Calculated properties

KBiW2O8 (C2/c), at 600 K / r2SCAN meta-GGA / ω at 50% κ$_{ph}$ accumulation 81 cm^-1 / ω at 90% κ$_{ph}$ accumulation 712 cm^-1
YPSe$_{2}$S$_{2}$ (#2), at 600 K / r2SCAN+rVV10 / ω at 50% κ$_{ph}$ accumulation 33 cm^-1 / ω at 90% κ$_{ph}$ accumulation 99 cm^-1
BaB$_{2}$Se$_{4}$ (#9), at 600 K / r2SCAN+rVV10 / ω at 50% κ$_{ph}$ accumulation 33 cm^-1 / ω at 90% κ$_{ph}$ accumulation 208 cm^-1
Ba$_{2}$YS$_{3}$ (#12), at 300 K / r2SCAN+rVV10 / ω at 50% κ$_{ph}$ accumulation 50 cm^-1 / ω at 90% κ$_{ph}$ accumulation 84 cm^-1
Li$_{3}$LaTe$_{3}$ (#148), at 300 K / r2SCAN+rVV10 / ω at 50% κ$_{ph}$ accumulation 29 cm^-1 / ω at 90% κ$_{ph}$ accumulation 69 cm^-1
Ba$_{7}$Ge(BO$_{3}$)$_{6}$ (#148), at 600 K / r2SCAN meta-GGA / ω at 50% κ$_{ph}$ accumulation 39 cm^-1 / ω at 90% κ$_{ph}$ accumulation 150 cm^-1
Ba$_{5}$SrS$_{6}$ (#12), at 300 K / r2SCAN+rVV10 / ω at 50% κ$_{ph}$ accumulation 35 cm^-1 / ω at 90% κ$_{ph}$ accumulation 86 cm^-1
MgSbF$_{5}$ (#14), at 300 K / r2SCAN meta-GGA / ω at 50% κ$_{ph}$ accumulation 48 cm^-1 / ω at 90% κ$_{ph}$ accumulation 216 cm^-1